Simulation summary

r2SCAN predicts that La2Ti2O7 in P21 has a refractive index n for polarisation along θ = 1° from z, φ = 180° from x of 2.206, a refractive index for light polarized along the b axis of 2.296 and a refractive index for polarisation parallel to the a-axis of 2.316.
r2SCAN predicts that Ag2CdSiTe2Se2 in C2 has a refractive index n for polarisation along θ = 53° from z, φ = 180° from x of 2.813, a refractive index for light polarized along the b axis of 2.864 and a refractive index n for polarisation along θ = 37° from z, φ = 0° from x of 2.934.
r²SCAN and r²SCAN+rVV10 gives Zn3BeTe4 in I-42m an ordinary refractive index of 2.764 and a refractive index for light polarized along the c axis of 2.749.
r²SCAN and r²SCAN+rVV10 predicts that Ag2SiTe3 in Cc has a refractive index n for polarisation along θ = 75° from z, φ = 0° from x of 3.149, a refractive index for light polarized along the b axis of 3.290 and a refractive index for light polarized along the c axis of 3.408.